triclinic C4H10BaN8O6 in P-1 by r²SCAN+rVV10 → density of states effective mass of holes 19 m₀, effective DOS Nv (T = 300 K) 2.1e+21 per cm³, VB1–VB2 splitting 0.00 eV
monoclinic CeSc2I6 in C2/m by r²SCAN+rVV10 → density of states effective mass of holes 8.7 m₀, effective DOS Nv (T = 300 K) 6.5e+20 per cm³, E(VB) − E(VB−1) in the spin channel of the valence-band maximum 0.01 eV
monoclinic C15H10CdO6 in P2/c by r²SCAN+rVV10 → density of states effective mass of holes 2.8 m₀, effective DOS Nv (T = 300 K) 1.2e+20 per cm³, VB1–VB2 splitting 0.07 eV
monoclinic LuCl3 (lutetium chloride) in C2/m by r²SCAN+rVV10 → density of states effective mass of holes 2.6 m₀, effective DOS Nv (T = 300 K) 1.1e+20 per cm³, VB1–VB2 splitting 0.14 eV
triclinic LiI·2H2O in P-1 by r²SCAN+rVV10 → density of states effective mass of holes 9.8 m₀, effective DOS Nv (T = 300 K) 7.7e+20 per cm³, VB1–VB2 splitting 0.03 eV
orthorhombic LaBr3 (lanthanum bromide) in Cmcm by r²SCAN+rVV10 → density of states effective mass of holes 1.2 m₀, effective DOS Nv (T = 300 K) 3.2e+19 per cm³, VB1–VB2 splitting 0.16 eV
monoclinic Cd(BF4)I in C2/m by r²SCAN+rVV10 → density of states effective mass of holes 3.6 m₀, effective DOS Nv (T = 300 K) 1.7e+20 per cm³, VB1–VB2 splitting 0.44 eV
monoclinic CuSeO3 (copper selenite) in P2_1/m by r²SCAN+rVV10 → density of states effective mass of holes 5.8 m₀, effective DOS Nv (T = 300 K) 3.5e+20 per cm³, E(VB) − E(VB−1) in the spin channel of the valence-band maximum 0.10 eV
SnF2 in C2/m by r²SCAN+rVV10 → density of states effective mass of holes 3.6 m₀, effective DOS Nv (T = 300 K) 1.7e+20 per cm³, VB1–VB2 splitting 1.21 eV
monoclinic MnInBr2Cl in P2_1/m by r²SCAN+U+rVV10 → density of states effective mass of holes 6.5 m₀, effective DOS Nv (T = 300 K) 4.2e+20 per cm³, E(VB) − E(VB−1) in the spin channel of the valence-band maximum 0.00 eV
monoclinic AcSbBr6 in C2/m by r²SCAN+rVV10 → density of states effective mass of holes 1.6 m₀, effective DOS Nv (T = 300 K) 4.9e+19 per cm³, VB1–VB2 splitting 0.70 eV
PuBr3-type neodymium bromide by r²SCAN+rVV10 → density of states effective mass of holes 1.5 m₀, effective DOS Nv (T = 300 K) 4.8e+19 per cm³, VB1–VB2 splitting 0.22 eV
monoclinic TlPdCl6 in C2/m by r²SCAN+rVV10 → density of states effective mass of holes 13 m₀, effective DOS Nv (T = 300 K) 1.2e+21 per cm³, E(VB) − E(VB−1) in the spin channel of the valence-band maximum 0.00 eV
Ta3SBr7 in Cm by r²SCAN+rVV10 → density of states effective mass of holes 13 m₀, effective DOS Nv (T = 300 K) 1.1e+21 per cm³, VB1–VB2 splitting 0.01 eV
monoclinic (H3O)UVO6 in P2_1/c by r²SCAN+rVV10 → density of states effective mass of holes 3.9 m₀, effective DOS Nv (T = 300 K) 2e+20 per cm³, VB1–VB2 splitting 0.00 eV
orthorhombic BeHBr in Cmc2_1 by r²SCAN+rVV10 → density of states effective mass of holes 4.9 m₀, effective DOS Nv (T = 300 K) 2.7e+20 per cm³, VB1–VB2 splitting 0.00 eV